First-principles data

formula	symmetry	method	result
tetragonal Au3Tm	I4/mmm, No. 139	PBE	unit cell volume (Z = 2) 157.8 Å³; volume per atom 19.72 Å³
rhombohedral NbScNi2O6	R3, No. 146	r²SCAN+U	cell volume V (hexagonal axes, Z = 3) 326.1 Å³